1. face-centered cubic Rh(100)/cubic C(100) interface: r²SCAN+rVV10 with HSE06 band edges (remark: this method failed a lab check: a barrier's change between two metals on one substrate) electron barrier 4.14 eV, hole barrier 1.17 eV
2. full-Heusler Co2FeAl(111)/rhombohedral SmSI(0001) interface: r²SCAN+rVV10 with HSE06 band edges (remark: this method failed a lab check: a barrier's change between two metals on one substrate; 4f levels left out) electron barrier 0.406 eV, hole barrier 2.77 eV
3. Ge covered by a-Ga0.7Al0.3O1.5: r²SCAN with hybrid band edges (remark: a learned potential made the glass; this method failed its lab check) electron barrier 0.744 eV, hole barrier 4.016 eV
4. interface between MgPd and Ge(111): r²SCAN with HSE06 band edges (remark: this method failed its lab check) electron barrier 0.66 eV, hole barrier 0.00 eV
5. Ir(001)/Zr-terminated orthorhombic perovskite-type CaZrO3(010) stack: r²SCAN+rVV10 with HSE06 band edges electron barrier 2.79 eV
6. 4H-SiC covered by a-Ta0.6Zr0.4O2.3: r²SCAN with hybrid band edges (remark: a learned potential made the glass; this method failed a lab check: barrier for electrons) electron barrier 0.312 eV
7. body-centered cubic Nb(110)/monoclinic ScTaO4(010) interface: r²SCAN+rVV10 with HSE06 band edges (remark: this method failed a lab check: a barrier's change between two metals on one substrate) electron barrier 1.29 eV, hole barrier 4.51 eV
8. Rh(111) on WO3(−101) (monoclinic tungsten trioxide structure): r²SCAN+rVV10 with HSE06 band edges electron barrier 0.06 eV
9. W(110)/HfO2(101) (tetragonal zirconia type) stack: r²SCAN+rVV10 with HSE06 band edges electron barrier 2.11 eV
10. interface between ZrAl3 and 6H-SiC(0001): r²SCAN with HSE06 band edges (remark: this method failed its lab check) electron barrier 0.81 eV, hole barrier 2.10 eV
11. interface between TiCr2 and c-BN(001): r²SCAN with HSE06 band edges (remark: this method failed its lab check) electron barrier 2.94 eV, hole barrier 2.85 eV
12. Pnma MoGe2(101) on P-4m2 InGaAs2(100) [zincblende (110)]: r²SCAN+rVV10 with HSE06 band edges (remark: this method failed a lab check: a barrier's change between two metals on one substrate) electron barrier -0.34 eV, hole barrier 0.90 eV
13. GaN covered by a-P0.8Sc0.2O2.3: r²SCAN with hybrid band edges (remark: a learned potential made the glass; this method failed a lab check: barrier for electrons) electron barrier 4.355 eV
14. Rh(111) on ZnWO4(010) (wolframite structure): r²SCAN+rVV10 with HSE06 band edges electron barrier 0.83 eV
15. Pm-3m ScRh3(100) on I-42d CuBSe2(101): r²SCAN+rVV10 with HSE06 band edges (remark: this method failed a lab check: a barrier's change between two metals on one substrate) electron barrier 1.62 eV, hole barrier 0.728 eV
16. interface between Nb5Sb4 and Si(111): r²SCAN with HSE06 band edges (remark: this method failed its lab check) electron barrier 0.34 eV, hole barrier 0.78 eV
17. VSe2/monolayer WSe2: r²SCAN+rVV10 with HSE06 band edges (remark: this method failed a lab check: a barrier's change between two contacts, against spectra) electron barrier 1.492 eV, hole barrier 0.257 eV
18. P4/mmm FePd(100) on P3121 Te(10-10): r²SCAN+rVV10 with HSE06 band edges (remark: this method failed a lab check: a barrier's change between two metals on one substrate) electron barrier 0.33 eV, hole barrier 0.08 eV
19. Y(0001)/wurtzite-type BeO(10−10) stack: r²SCAN+rVV10 with HSE06 band edges electron barrier 4.35 eV
20. hexagonal Ru(0001)/orthorhombic RuGa2(001) interface: r²SCAN+rVV10 with HSE06 band edges (remark: this method failed a lab check: a barrier's change between two metals on one substrate) electron barrier 0.90 eV, hole barrier -0.31 eV
21. 3C-Ag(100)/cubic Ge(100) interface: r²SCAN+rVV10 with HSE06 band edges (remark: this method failed a lab check: a barrier's change between two metals on one substrate) electron barrier 0.64 eV, hole barrier 0.04 eV [lab value: Ag on Ge: Schottky barrier for electrons 0.54 eV (300 K, n-type, highest reported value)]
22. face-centered cubic Al(110)/orthorhombic Nd2S3(101) interface, lattice match 3: r²SCAN+rVV10 with HSE06 band edges (remark: this method failed a lab check: a barrier's change between two metals on one substrate; 4f levels left out) electron barrier -0.0729 eV, hole barrier 1.50 eV
23. H-phase Ti2AlN(0001)/t-ZrO2(001) interface: r²SCAN+rVV10 with HSE06 band edges (remark: this method failed a lab check: a barrier's change between two metals on one substrate) electron barrier 0.66 eV, hole barrier 5.03 eV
24. Fm-3m Ir(110) on I4/mcm AgAuF4(110): r²SCAN+rVV10 with HSE06 band edges (remark: this method failed a lab check: a barrier's change between two metals on one substrate) electron barrier 0.655 eV, hole barrier 1.65 eV
25. interface between VP4 and c-BN(001): r²SCAN with HSE06 band edges (remark: this method failed its lab check) electron barrier 3.25 eV, hole barrier 2.54 eV
26. Ru(0001)/trigonal boria-type B2O3(01−11) stack: r²SCAN+rVV10 with HSE06 band edges electron barrier 3.47 eV
27. tetragonal TaAs(101)/β-Li3Sb(110) interface, lattice match 3: r²SCAN+rVV10 with HSE06 band edges (remark: this method failed a lab check: a barrier's change between two metals on one substrate) electron barrier 0.254 eV, hole barrier 0.775 eV
28. Ti(0001)/Hf-terminated orthorhombic perovskite-type SrHfO3(101) stack: r²SCAN+rVV10 with HSE06 band edges electron barrier 1.43 eV
29. interface between Ta and ZnSe(001): r²SCAN with HSE06 band edges (remark: this method failed a lab check: a barrier's change between two contacts on one III–V crystal; this method failed a lab check: a barrier's change between two nitrides or other such compounds on Si or Ge) electron barrier 1.30 eV, hole barrier 0.99 eV
30. CoSi2 on InP(001): r²SCAN with HSE06 band edges (remark: this method failed a lab check: a barrier's change between two contacts on one III–V crystal; this method failed a lab check: a barrier's change between two nitrides or other such compounds on Si or Ge) electron barrier 0.38 eV, hole barrier 0.96 eV
31. Ga(010)/rhombohedral trifluoride-type AlF3(10−10) stack: r²SCAN+rVV10 with HSE06 band edges electron barrier 2.24 eV
32. CaF2-type NiSi2(110)/tetragonal WO3(001) interface: r²SCAN+rVV10 with HSE06 band edges (remark: this method failed a lab check: a barrier's change between two metals on one substrate) electron barrier -0.83 eV, hole barrier 2.50 eV